First-principles data

1. NiGaSi2O6 [R3]: vdW-DF2 (remark: another spin order may be lower) net magnetic moment 1.24 μB per formula unit
2. ZrHg3GeTe [No. 129]: r²SCAN net magnetic moment 0.00 μB per formula unit
3. LiBiSe2 [No. 141]: r2SCAN+rVV10 net magnetic moment 0.00 μB per formula unit
4. NaBaLaWO6 [No. 48]: HSE06 net magnetic moment 0.00 μB per formula unit